r²SCAN gives BaCrCuSe3 (space group P21/m) a shear modulus G of 29.0 GPa, an E of 73.4 GPa, a Poisson's ratio (μ) of 0.27, a ρ of 5.80 g/cc, a bulk modulus of 50.2 GPa and a universal anisotropy of 1.4. r²SCAN shifted to the HSE06 gap + SOC gives Au2I4RbTl (space group I222) a long-wavelength refractive index of 2.29, a high-frequency dielectric constant ε_∞ of 5.23, a RI at 589 nm of 2.46, a Δn (long-wavelength limit) of 0.232, a Δn(589 nm) of 0.264 and a ν_d of 8.8. r²SCAN gives CoMn2Zn (space group P4mm) a position of the reflectivity dip of 460 nm and a dip reflectivity R_dip of 48 %. r²SCAN predicts that Cu2La8Ru (space group C2/m) has an unscreened plasma energy of the conduction electrons of 2.46 eV, a lowest of the three principal unscreened plasma energies of 1.95 eV, a lowest bulk plasmon energy of 10.49 eV, a negative of the ratio of the real to the imaginary part of the permittivity at 633 nm of 0.38, a solar absorptance α_s (opaque) of 35 % and a visible light transmittance of a 10 nm film of 22 %. r²SCAN+U predicts that LiMnO4V (space group Cmcm) has a band gap pressure coefficient of -50.3 meV/GPa, a calculated band gap volume deformation potential of 5.04 eV, a calculated change in the smallest direct energy gap per unit volumetric strain of 4.41 eV, a logarithmic derivative of the magnetic moment with respect to volume of 0.10 and a bulk modulus of 100 GPa. r²SCAN + SOC predicts that AcCO (space group C2/m) has a r2SCAN+SOC band gap of 3.56 eV. r²SCAN gives Au2Ca3La2 (space group C2/m) a Ca–Au nearest-neighbor distance of 3.05 angstrom and a La–Au nearest-neighbor distance of 3.06 angstrom. HSE06 predicts that Ac2CoCuO6 (space group C2/m) has a calculated band gap of 1.2 eV. r²SCAN+D3(BJ) predicts that nickel diselenide (space group P-3m1) has an average DOS within approximately ±0.2 eV of the Fermi level of 0.438 states/eV per atom and an average electron speed at the Fermi level of 4.992 10⁵ m/s. r²SCAN gives AlCo5Sc6 (space group Immm) a mean atoms-in-molecules (AIM) basin volume for Sc of 11.1 Å³, a mean atoms-in-molecules (AIM) basin volume for Co of 21.4 Å³ and a mean atoms-in-molecules (AIM) basin volume for Al of 23.2 Å³. r²SCAN gives Nb5As3 (space group Pnma) a C44 of 112 GPa, a C55 of 74.7 GPa and a C66 of 111 GPa. r²SCAN gives Ta3GeSi5 (space group C2) a formation enthalpy of -0.4 eV per atom. r²SCAN predicts that Cs2MgFe(CN)6 (space group Fm-3m) has a C–N nearest-neighbor distance of 1.17 angstrom, a Fe–C nearest-neighbor distance of 1.88 angstrom, a Mg–N nearest-neighbor distance of 2.15 angstrom and a Cs–N nearest-neighbor distance of 3.70 angstrom. r²SCAN+rVV10 gives a cubic CdS(100)/Sb2S3(100) stack a W_sep of 0.31 J/m^2, a minimum atom–atom distance between film and substrate of 2.68 angstrom and an interfacial dipole shift of 0.42 eV. r²SCAN+U+rVV10 predicts that O4SnTi2 (space group Pmma) has a formation enthalpy of -2.8 eV per atom. r²SCAN gives Ag4La (space group I4/mmm) a formation enthalpy of -0.2 eV per atom.